| Compound | Space group | Case | Functional | Remark | Result |
|---|---|---|---|---|---|
| AlRh8(110) slab | I4/mmm | 5.7 Å thick film | GGA-PBEsol | - | density of states within about 0.2 eV of the Fermi level 1.480 states/eV per atom |
| C8H16CuF6N4O4V | P2/c | - | r2SCAN+rVV10 | - | mean Bader charge (N) -1.31 e; mean Bader charge (H) 0.39 e; mean Bader charge (Cu) 1.19 e; mean Bader charge (V) 2.42 e; mean Bader charge (C) 0.57 e; mean Bader charge (O) -1.24 e |
| Zn2CdSe3 | Cc | - | G0W0 with spin-orbit coupling | - | calculated band gap 2.2 eV |
| GaS2 | P-1 | temperature: 900, bands: hse06, carriers: electrons, doping: 19 | r2SCAN's bands fitted to HSE06's (with spin-orbit coupling) | - | band gap of the bands used, in HSE06 with spin-orbit coupling 2.15 eV |
| SnZn3Y4 | R-3m | - | r²SCAN | - | permittivity at 633 nm (ε1) 1.3; permittivity at 633 nm (ε2) 25 |
| SnAl3In4Zn2MgSbN12 | P1 | - | G₀W₀@r2SCAN (with r2SCAN's spin-orbit coupling added) | - | calculated least direct gap by G0W0 with spin-orbit coupling 1.95 eV |
| Lu5GaS9 | P-1 | S vacancy, site 2i at 0.09 0.98 0.81 | r2SCAN with HSE06 band edges | further charges may be stable | zero phonon line (hole capture at charge +1) 1.77 eV; relaxation energy (hole capture at charge +1) 0.71 eV; mean phonon energy (hole capture at charge +1) 21 meV; lower bound on the Huang Rhys factor (hole capture at charge +1) 33.7; classical barrier to nonradiative capture (hole capture at charge +1) 0.40 eV; emission peak if radiative (hole capture at charge +1) 1.07 eV |
| Zn6CuIr | Pmm2 | - | r2SCAN+rVV10 | - | volume 13 Å³ per atom |
| LiBeAs | P4/nmm | (100) surface, ending in half a plane of LiBeAs over LiBeAs | r²SCAN | - | surface energy 0.7 J/m² |
| Ba3V2O8(0001) (R-3m)/SnSe2(0001) (P-3m1) interface | - | - | r2SCAN+rVV10 | - | work of separation 0.25 J/m²; shortest distance across 3.43 Å; interface dipole -0.78 eV |
| InAuS2 | R-3m | T/K = 300 | r²SCAN | - | cubic forces at classical thermal displacements percent of harmonic 19; four phonon percent of heat carrying phonons scattering 9; tunnelling percent of conductivity 1 |
| Al2Sr3Ge3 | Cmcm | - | r²SCAN | - | absorption of a small sphere in water (400 to 700 nm) 9.5 μm²/μm³; absorption of a small sphere in water (700 to 1350 nm) 4.0 μm²/μm³ |
| Sr2CrSnO6 | P4/mmm | - | r2SCAN+U | - | elastic constant (C11) 215 GPa; elastic constant (C12) 210 GPa; elastic constant (C13) 97.5 GPa; elastic constant (C33) 334 GPa; elastic constant (C44) 102 GPa; elastic constant (C66) 106 GPa |
| AsP | C2/m | Se-for-P substitution, at the defect's most favorable μ limit | r2SCAN+rVV10 with HSE06 band edges | - | formation energy with Fermi level at valence band top (charge -1) 0.85 eV |
| Zn3BeSe4 | P-43m | Zn on Se's site, in the growth that favours it most | r2SCAN with HSE06 band edges | - | formation energy with Fermi level at valence band top (charge +2) 0.18 eV; formation energy with Fermi level at valence band top (charge +1) 1.46 eV; formation energy with Fermi level at valence band top (charge 0) 2.94 eV; formation energy with Fermi level at valence band top (charge -1) 5.16 eV; formation energy with Fermi level at valence band top (charge -2) 7.96 eV; formation energy with Fermi level at valence band top (charge -3) 11.93 eV |
| Co2NiRh5 | I4/mmm | - | r²SCAN | - | field gradient Vzz (Co) 2.86 ×10²¹ V/m²; field gradient's asymmetry (Co) 0.87; quadrupole coupling size (Co) 29.1 MHz; highest NQR line (Co) 5.73 MHz; field gradient Vzz (Ni) 0.90 ×10²¹ V/m²; field gradient's asymmetry (Ni) 0.00 |
| ordered W0.1875Mo0.8125 | Amm2 | - | r²SCAN | - | lattice constant a 6.307 Å; lattice constant b 8.920 Å; lattice constant c 8.921 Å |
| Fe-langasite TaFe3Sr3Si2O14 | - | - | r2SCAN+U | - | field gradient Vzz (Ta) -11.7 ×10²¹ V/m²; field gradient's asymmetry (Ta) 0.03; quadrupole coupling size (Ta) 900 MHz; highest NQR line (Ta) 193 MHz; field gradient Vzz (Si) -2.79 ×10²¹ V/m²; field gradient's asymmetry (Si) 0.01 |
| ZnAs | Pbca | As vacancy | DD-RSH-CAM | further charges may be stable | transition level above valence band (+1/-1) 0.49 eV; transition level below conduction band (+1/-1) 0.37 eV; transition level above valence band (-1/-2) 0.55 eV; transition level below conduction band (-1/-2) 0.31 eV; transition level above valence band (-2/-3) 0.58 eV; transition level below conduction band (-2/-3) 0.28 eV |
| Mg3Pd | P63cm | neutral Mg vacancy (site 2 of 4), 24-atom cell, Pd-rich | r2SCAN+SOC | doubtful: it includes the strain energy of another functional's geometry | defect formation energy 0.5 eV |
| calcium ferrite-type In2SrO4 | - | O self-interstitial | r2SCAN with HSE06 band edges | further charges may be stable | emission width at 300 K (electron capture at charge +1) 0.59 eV |
| Sn3Pt4NiLa2 | P-4m2 | - | r²SCAN | - | hydrostatic bulk modulus 115 GPa |
| Y6IrO12 | R-3 | (21-31) surface | r²SCAN | - | surface energy 1.1 J/m² |
| ThRu2SiC | Cmcm | - | r²SCAN | - | interband ε2 (0.5 eV) 46; interband ε2 (0.75 eV) 38; interband ε2 (1 eV) 32; interband ε2 (1.25 eV) 27; interband ε2 (1.5 eV) 22; interband ε2 (2 eV) 19 |